First-principles data

1. TiRuNi2 [P4/mmm, tetragonal]: LAK conventional cell volume (4 atoms) 51.51 Å³
2. Na2LiRh3O6 [C2/m, monoclinic]: PBEsol volume of the conventional unit cell (24 atoms) 247.2 Å³
3. La2NiSnS6 [P-1, triclinic]: r²SCAN+rVV10 unit cell volume (40 atoms) 822.4 Å³
4. SrCu6As2 [P4/mmm, tetragonal]: PBEsol volume of the conventional unit cell 140.4 Å³, number of atoms in the cell 9
5. Cd3SSeTe [P3m1]: LDA unit cell volume 168.4 Å³, number of formula units Z 1, volume per atom 28.07 Å³
6. Sc2TlP3 [P-6m2, hexagonal]: r2SCAN volume of the unit cell 123.7 Å³, number of atoms in the cell 6
7. FeCo3Ni2Zn2N2 [Fmmm, orthorhombic]: r²SCAN+rVV10 conventional cell volume (Z = 4) 417.4 Å³
8. luzonite-type InGa3P4 [P-43m]: AM05 cell volume 174.1 Å³, number of atoms in the cell 8
9. Sc2GaN3 [I4/mmm, tetragonal]: PET-OMAD-S (machine-learned potential) volume of the unit cell 127.9 Å³, number of atoms in the cell 12, volume per atom 10.66 Å³
10. Ga5AlN6 [P3m1]: PBEsol unit cell volume 134.6 Å³, number of atoms in the cell 12
11. Ge4SSeTe2 [Cmmm]: vdW-DF-cx volume of the conventional unit cell (16 atoms) 391.7 Å³
12. HfMoTi2N4 [P4mm, tetragonal]: SevenNet-0 (machine-learned potential) cell volume V 82.37 Å³, number of atoms in the cell 8
13. cubic YOF [F-43m, cubic]: r2SCAN cell volume V (12 atoms) 155.9 Å³
14. PbAl2ZrO6 [P-3m1]: r2SCAN unit cell volume 122.1 Å³, number of atoms in the cell 10
15. SrAl2Sb2O7 [R-3]: r2SCAN conventional cell volume (hexagonal axes) 578.5 Å³, number of formula units Z 3
16. GdCo5 [P6/mmm, hexagonal]: r2SCAN conventional cell volume 83.16 Å³, number of formula units Z 1